We ran r2SCAN+rVV10 on stannite InZn2CuS4 (I-42m) and found that its cell volume (16 atoms) is 321.8 Å³.
When TaMgS3 (Cmcm) is calculated with PBE, the cell volume is 352.6 Å³ and the number of atoms in the cell is 20.
We ran PBEsol on Mo3Nb2Ti (P4/mmm) and found that its cell volume (6 atoms) is 95.80 Å³.
We ran PET-MAD-S 1.6 (machine-learned potential) on zinc germanium dinitride (ZnGeN2) (P21/c) and found that its cell volume is 191.2 Å³ and its number of formula units Z is 4.
When germanium monophosphide (GeP) (R-3m) is calculated with rev-vdW-DF2, the cell volume (hexagonal axes, Z = 6) is 261.2 Å³.
When dipotassium trisulfide (K2S3) (Cmc21) is calculated with PBE, the cell volume (Z = 4) is 569.6 Å³.
When Ba3Sr2PbO6 (C2) is calculated with r²SCAN, the cell volume (Z = 2) is 466.6 Å³.
When InPd2Ba2 (C2/c) is calculated with r²SCAN, the cell volume (Z = 4) is 565.6 Å³ and the volume per atom is 28.28 Å³.